Within HSE06, trigonal AgIO6Ti (P312, trigonal) is found to have a calculated band gap of 1.66 eV.

Within HSE06, monoclinic BiO4Sc (P2/c, monoclinic) is found to have a calculated band gap of 2.58 eV.

trigonal ClHOTh (P-3m1, trigonal) was studied in HSE06+D3, where its calculated band gap equals 4.32 eV.

tetragonal AsPdRu (P4/nmm, tetragonal) was studied in r2SCAN, where its calculated band gap equals 0.00 eV.

orthorhombic BiO6PaTh (Imm2, orthorhombic) was studied in HSE06, where its calculated band gap equals 3.89 eV.

TlAg5F6 (C2/m) was studied in HSE06, where its calculated band gap equals 2.52 eV.

rhombohedral I6In2NdRb (R3, rhombohedral) was studied in HSE06 (remark: 4f levels left out), where its calculated band gap equals 2.87 eV.

Within sX-LDA, trigonal CaSe3Zn2 (P3m1, trigonal) is found to have a calculated band gap of 2.09 eV.

Within HSE06, rhombohedral GaIn4PSb4 (R3m, rhombohedral) is found to have a calculated band gap of 0.00 eV.

orthorhombic BaGa4O7 (Pmn21, orthorhombic) (under biaxial strain of +1% in the (001) plane) was studied in PBEsol+D3, where its calculated band gap equals 2.90 eV.

Within HSE06, a (001)-oriented surface of tetragonal Ca8Y (I4/mmm, tetragonal) (film 5.4 angstroms in thickness) is found to have a calculated band gap of 0.00 eV.

Cs3RhCl6 (R-3) was studied in HSE06, where its calculated band gap equals 3.68 eV.